DFT results

| Compound | Symmetry | System | Method | Remark | Lowest q = 0 optical phonon frequency ν$_{opt}$ (minus sign if imaginary) [cm-1] |
|---|---|---|---|---|---|
| Ba2LaRuO6 | R-3 | +2% uniaxial strain along [11-20], other dimensions held | DFT (PBEsol) | not the ground state | 47.01 |
| GeClBr | C2/m | - | r2SCAN+rVV10 | - | 46.43 |